First-principles data

| Crystal | Space group | System | Method | Empty surface states below conduction bottom [eV] | Tensile surface stress averaged over directions [N/m] |
|---|---|---|---|---|---|
| V2SiO5(011) | Fddd | top layer half a plane of V, then O | r2SCAN+U | 0.12 | -0.6 |